MoSi2-type Ti2Pd (I4/mmm), -1.5% uniaxial strain along [100]; PET-OMAD-S (machine-learned potential); energy relative to the unstrained cell 0.824 meV/atom; uniaxial stress, positive in tension -1.059 GPa
SnBr2 (Pnma), -1.5% uniaxial deformation along [001]; LDA; energy relative to the unstrained cell 0.244 meV/atom; uniaxial stress, positive in tension -0.183 GPa
VRbBr3 (P63/mmc), +0.75% uniaxial deformation along [1-100]; MACE-MPA-0 (machine-learned potential); energy relative to the unstrained cell 0.133 meV/atom; uniaxial stress, positive in tension 0.171 GPa
MoScN3 (Ama2), +1.5% (100) biaxial strain; GGA-PBEsol; energy relative to the unstrained cell 3.430 meV/atom; mean in-plane stress, positive in tension 2.775 GPa
roquesite (InCuS2), +3% (001) biaxial strain; PET-MAD-S 1.6 (machine-learned potential); energy relative to the unstrained cell 6.355 meV/atom; mean in-plane stress, positive in tension 1.571 GPa
ZrTl2Cl4IBr (Cm), +1.5% (001) biaxial strain; r²SCAN; energy relative to the unstrained cell 1.121 meV/atom; mean in-plane stress, positive in tension 0.357 GPa
In4Sb3Bi (P-43m), +3% biaxial strain in the (001) plane; MACE-MPA-0 (machine-learned potential); energy relative to the unstrained cell 8.045 meV/atom; mean in-plane stress, positive in tension 1.166 GPa
Sc2Rb2F4Br3Cl (I4mm), -3% (001) biaxial strain; MACE-MPA-0 (machine-learned potential); energy relative to the unstrained cell 19.68 meV/atom; mean in-plane stress, positive in tension -4.400 GPa
SrLu2S2H4 (I4/mmm), +1% uniaxial strain along [100]; LDA; energy relative to the unstrained cell 0.618 meV/atom; uniaxial stress, positive in tension 1.530 GPa
Pt3Ta (Pm-3m), -1% (110) biaxial strain; SevenNet-0 (machine-learned potential); energy relative to the unstrained cell 2.860 meV/atom; mean in-plane stress, positive in tension -2.838 GPa
Hf9Ta2NbO3 (P-3m1), -1.5% uniaxial strain along [0001]; PET-OMat-S (machine-learned potential); energy relative to the unstrained cell 2.890 meV/atom; uniaxial stress, positive in tension -3.470 GPa
SnPS3 (R-3), -2% uniaxial deformation along [11-20]; r2SCAN+rVV10; energy relative to the unstrained cell -0.274 meV/atom; uniaxial stress, positive in tension 0.144 GPa
ordered Mg0.4Zn0.6Se0.8Te0.2 (R3m), -1.2% uniaxial deformation along [1-100]; r2SCAN+D3(BJ); energy relative to the unstrained cell 0.711 meV/atom; uniaxial stress, positive in tension -0.759 GPa
ordered W0.25Mo0.75Se2 (P-6m2), -2% (0001) biaxial strain; rev-vdW-DF2; energy relative to the unstrained cell 11.79 meV/atom; mean in-plane stress, positive in tension -4.643 GPa
Au2Pt9Mn (P4/mmm), +0.75% (100) biaxial strain; MACE-MPA-0 (machine-learned potential); energy relative to the unstrained cell 0.955 meV/atom; mean in-plane stress, positive in tension 1.262 GPa
AgTeO (P1), -1% (001) biaxial strain; PET-OMAD-S (machine-learned potential) (remark: doubtful: it relaxed to a cell whose proportions differ from the given one's by over 8%); energy relative to the unstrained cell -2.986 meV/atom; mean in-plane stress, positive in tension 1.351 GPa